DFT results

crystal  symmetry  theory  result
MnRh5In4  P4/mmm  r²SCAN  unit cell volume 159.8 Å³; number of atoms in the cell 10; volume per atom 15.98 Å³
lithium calcium zinc fluoride LiCaZnF6  P312  r²SCAN  cell volume (9 atoms) 109.4 Å³; volume per atom 12.15 Å³